First-principles data

formula & symmetry & theory & remark & result \\
\hline
NiInO$_2$ & C2/m, #12 & vdW-DF-cx & another spin order may be lower & net moment 0.87 μB per formula unit \\
AlZn$_2$ & P$\bar{3}$m1, #164 & r²SCAN+rVV10 & - & total spin moment 0.00 μB/formula unit \\
CdEuGeS$_4$ & Ama2, #40 & HSEsol & in its own antiferromagnetic order & total magnetic moment 0.00 μB/formula unit \\
Co$_5$Fe$_3$Mn$_2$ & P4/mmm, #123 & PBEsol+SOC & another spin order may be lower & magnetic moment per formula unit 8.22 μB \\
C15 V$_2$Zr & Fd$\bar{3}$m, #227 & r2SCAN & in its own antiferromagnetic order & total magnetic moment per formula unit 0.00 μB \\
K$_6$NaAs$_7$F$_{42}$ & P$\bar{3}$, #147 & r²SCAN+rVV10 & - & net moment 0.00 μB per formula unit \\
InGeAsO6 & P312 & r²SCAN+rVV10 & - & net magnetic moment 0.00 μB per formula unit \\
Fe$_2$SiO$_4$ & Pnma, #62 & r²SCAN+U & in its own antiferromagnetic order & total spin moment per formula unit 0.00 μB \\
Al$_2$Pt$_3$Ni$_3$ & Fmmm, #69 & WC & another spin order may be lower & total magnetic moment 1.17 μB per formula unit \\
HNiOCl & P6$_3$mc, #186 & PBEsol & another spin order may be lower & magnetic moment 2.0 μB/formula unit \\
Co$_3$ErSi$_2$ & Imma, #74 & r2SCAN & 4f moments left out & total spin moment 0.00 μB/formula unit \\
YTlTe$_4$ & P4/nbm, #125 & r²SCAN+rVV10 & - & net moment 0.00 μB/formula unit \\
CaGd2Te4 & P2/m & r²SCAN+rVV10 & the magnetic order is undecided & magnetic moment per formula unit 0.00 μB \\
MoFeSr$_2$S$_6$ & Fm$\bar{3}$m, #225 & r²SCAN+rVV10 & doubtful; another spin order may be lower & magnetic moment 3.57 μB/formula unit \\
ScCuSe$_2$ & Pnma, #62 & r²SCAN+rVV10 & - & total magnetic moment 0.00 μB per formula unit \\
Au$_3$Ni$_8$Sc & R3m, #160 & r2SCAN & - & total spin moment 3.39 μB/formula unit \\